{"compound": "tetragonal SnGa2Mg5", "space_group": "I4/mcm", "method": "DFT (r2SCAN)", "interband ε2 (0.5 eV)": 95, "interband ε2 (0.75 eV)": 67, "interband ε2 (1 eV)": 47, "interband ε2 (1.25 eV)": 42, "interband ε2 (1.5 eV)": 36, "interband ε2 (2 eV)": 28}
{"compound": "ZnMnSi4O10", "space_group": "P4/ncc", "method": "r2SCAN+U", "distance to the next valence band of its spin [eV]": 0.00}
{"compound": "rhombohedral Sn2Au4CaSr", "space_group": "R-3m", "method": "DFT (r2SCAN)", "unscreened plasma energy of free electrons [eV]": 4.89, "least unscreened plasma energy over polarisations [eV]": 4.19, "lowest plasmon [eV]": 11.77, "plasmonic quality −ε1/ε2 at 633 nm": 1.3, "sunlight absorbed by an opaque piece [%]": 27, "daylight through a 10 nm film [%]": 35}
{"compound": "monoclinic Pu2LiCl8", "space_group": "C2/m", "method": "r2SCAN+rVV10", "field gradient Vzz (Li) [×10²¹ V/m²]": 0.05, "field gradient's asymmetry (Li)": 0.99, "quadrupole coupling size (Li) [MHz]": 0.047, "highest NQR line (Li) [MHz]": 0.027}